With r2SCAN+rVV10, we obtain for In2SnTe4 (space group I-4) (remark: elastically unstable) an elastic stiffness constant C11 of 57.0 GPa, an elastic stiffness constant C12 of 18.7 GPa, an elastic stiffness constant C13 of 15.7 GPa, an elastic stiffness constant C33 of 14.7 GPa, an elastic stiffness constant C44 of 10.3 GPa and an elastic stiffness constant C66 of -6.2 GPa.
With r2SCAN, we obtain for La5Cu4AuAl15 (space group I4mm) an elastic stiffness constant C11 of 159 GPa, an elastic stiffness constant C12 of 35.5 GPa, an elastic stiffness constant C13 of 64.2 GPa, an elastic stiffness constant C33 of 136 GPa, an elastic stiffness constant C44 of 68.5 GPa and an elastic stiffness constant C66 of 58.9 GPa.
With r2SCAN, we obtain for CrIr5 (space group Cmmm) an elastic stiffness constant C11 of 554 GPa, an elastic stiffness constant C12 of 211 GPa, an elastic stiffness constant C13 of 224 GPa, an elastic stiffness constant C22 of 543 GPa, an elastic stiffness constant C23 of 208 GPa and an elastic stiffness constant C33 of 558 GPa.
With r2SCAN, we obtain for Cu2GaAl2 (space group Pmmn) an elastic stiffness constant C44 of 87.8 GPa, an elastic stiffness constant C55 of 91.0 GPa and an elastic stiffness constant C66 of 34.4 GPa.